Simulation summary

C20H20N4O18Tb2 [P-1] by r2SCAN+rVV10 shifted to the HSE06 gap -> refractive index at long wavelengths 1.78, electronic permittivity 3.17, refractive index at 589 nm 1.82, birefringence at long wavelengths 0.345, birefringence at 589 nm 0.397, Abbe number 24
ReBe22 [Fd-3m] by r2SCAN -> permittivity at 633 nm (ε1) 0.48, permittivity at 633 nm (ε2) 22
Na2AlI3 [Immm, no. 71] by r2SCAN -> formation energy -1.06 eV per atom
YMg2Pt2 [Cmc21, no. 36] by r2SCAN -> field gradient Vzz (Y) 8.18 ×10²¹ V/m², field gradient's asymmetry (Y) 0.17